According to r²SCAN, CaY3Pd4 [P4/mmm, no. 123] (remark: metallic, and in good metals electrons carry most of the heat) has a bulk over shear modulus of 2.64, a longitudinal sound speed of 4.24 km/s, a transverse sound speed of 2.13 km/s, a mean sound speed of 2.39 km/s, a Debye temperature of 256 K and a minimum lattice thermal conductivity of 0.61 W/(m K).